With rev-vdW-DF2, we obtain for Ca₂S₃Si₂Te₃ (C2/m) a unit-cell volume of 490.7 Å³, a number of formula units Z of 2 and a volume per atom of 24.53 Å³.

Calculations on CuTeSeCl (P21/c) with HSE06+D3 yield a cell volume V of 410.8 Å³, a number of formula units Z of 4 and a volume per atom of 25.68 Å³.

With SevenNet-0 (machine-learned potential), we obtain for NbRb₂S₄V (P-6m2) a unit-cell volume (Z = 1) of 169.4 Å³.

Calculations on BrClH₂K₄ (P2/m) with DFT-LDA yield a unit cell volume of 205.4 Å³ and a number of formula units Z of 1.